Computed values

Calculations on Ti3Ge [#82] with r2SCAN meta-GGA yield a root-mean-square Fermi speed ⟨v_F²⟩^(1/2) of 1.32 10⁵ m/s, a plasma frequency along the a axis of 1.20 eV, a plasma frequency ω_p along b of 1.20 eV and a ħω_p,c of 1.91 eV. Calculations on AlTaCo2 [#194] with r2SCAN meta-GGA yield a root-mean-square Fermi speed ⟨v_F²⟩^(1/2) of 1.87 10⁵ m/s, a plasma frequency along the a axis of 0.77 eV, a plasma frequency ω_p along b of 0.77 eV and a ħω_p,c of 0.79 eV.